{"compound": "Na4Ca2MgSi2N6", "space_group": "C2/m", "method": "DFT (r2SCAN)", "unit cell volume (Z = 2) [Å³]": 380.1, "volume per atom [Å³]": 12.67}
{"compound": "Os4LaSb12", "space_group": "Im-3", "method": "DFT (LDA)", "unit cell volume (Z = 2) [Å³]": 791.5}
{"compound": "Li2SrO2", "space_group": "I41/amd", "method": "DFT (r2SCAN)", "volume of the unit cell (20 atoms) [Å³]": 271.9}
{"compound": "Pb2VO2(SeO3)2Cl", "space_group": "P21", "method": "BLYP", "volume of the conventional unit cell (28 atoms) [Å³]": 500.4, "volume per atom [Å³]": 17.87}
{"compound": "LuCs3Cl3Br3", "space_group": "R3m", "method": "DFT (PBEsol)", "unit cell volume (hexagonal axes, 30 atoms) [Å³]": 1247}
{"compound": "InY4N5", "space_group": "R-3m", "method": "DFT (r2SCAN)", "unit cell volume (hexagonal axes) [Å³]": 426.9, "number of formula units Z": 3}
{"compound": "NiRb2O3", "space_group": "P-1", "method": "r²SCAN+U", "volume of the unit cell [Å³]": 228.7, "number of atoms in the cell": 12}
{"compound": "K2RbI3", "space_group": "P-3m1", "method": "SevenNet-l3i5+D3(BJ) (machine-learned potential)", "volume of the unit cell [Å³]": 270.1, "number of atoms in the cell": 6}